DFT results

KBa2Al2F11 (space group I4/mmm, no. 139) was studied in DFT-r2SCAN, where its Ba quadrupolar coupling magnitude equals 20.2 MHz, its highest NQR transition frequency for Ba equals 10.1 MHz, its principal EFG component V_zz at the Al site equals 0.76 ×10²¹ V/m², its EFG asymmetry (Al) equals 0.00, its Al quadrupolar coupling magnitude equals 2.69 MHz and its highest NQR transition frequency for Al equals 0.808 MHz.

Within r²SCAN+rVV10, ZnInCl5 (space group C2/c, no. 15) is found to have an In quadrupolar coupling magnitude of 80.7 MHz and a highest NQR transition frequency for In of 13.3 MHz.

Nb10Ga6N (space group P-31m, no. 162) was studied in DFT-r2SCAN, where its N quadrupolar coupling magnitude equals 0.064 MHz and its highest NQR transition frequency for N equals 0.048 MHz.

Rb2CrF6 (space group Fm-3m, no. 225) was studied in r²SCAN+U, where its Cr quadrupolar coupling magnitude equals 40.0 MHz, its highest NQR transition frequency for Cr equals 20.0 MHz, its principal EFG component V_zz at the F site equals 8.63 ×10²¹ V/m² and its EFG asymmetry (F) equals 0.45.

Within r²SCAN+U, CuMoO4 (space group P2/c, no. 13) is found to have a Mo quadrupolar coupling magnitude of 6.68 MHz and a highest NQR transition frequency for Mo of 1.85 MHz.

Cs3Ca4F12 (space group Im-3m) was studied in DFT-r2SCAN, where its Ca quadrupolar coupling magnitude equals 1.07 MHz, its highest NQR transition frequency for Ca equals 0.229 MHz, its principal EFG component V_zz at the F site equals 1.38 ×10²¹ V/m² and its EFG asymmetry (F) equals 0.44.

Within DFT-r2SCAN, Sc4AsO2 (space group Cccm, no. 66) is found to have an O quadrupolar coupling magnitude of 0.197 MHz and a highest NQR transition frequency for O of 0.054 MHz.

NiPt6In (space group P4/mmm) was studied in DFT-r2SCAN, where its In quadrupolar coupling magnitude equals 26.8 MHz and its highest NQR transition frequency for In equals 4.45 MHz.